First-principles data

[r2SCAN] NaSbO3 in Fd-3m, No. 227, at T = 300 K: cubic anharmonicity of the forces at classical thermal amplitudes as a percentage of the harmonic term = 14, % of heat-carrying phonon scattering from 4ph processes = 16, coherences' conductivity κC as a percentage of total lattice thermal conductivity = 14
[r2SCAN+U] ilmenite NiTiO3, at T = 300 K: cubic anharmonicity of the forces at classical thermal amplitudes as a percentage of the harmonic term = 14, % of heat-carrying phonon scattering from 4ph processes = 4, coherences' conductivity κC as a percentage of total lattice thermal conductivity = 4
[r2SCAN] La3UO6Cl3 in P6_3/m, No. 176, at T = 300 K: cubic anharmonicity of the forces at classical thermal amplitudes as a percentage of the harmonic term = 14, % of heat-carrying phonon scattering from 4ph processes = 7, coherences' conductivity κC as a percentage of total lattice thermal conductivity = 20
[r2SCAN] defect chalcopyrite MnGa2S4, at T = 600 K: cubic anharmonicity of the forces at classical thermal amplitudes as a percentage of the harmonic term = 26, % of heat-carrying phonon scattering from 4ph processes = 17, coherences' conductivity κC as a percentage of total lattice thermal conductivity = 2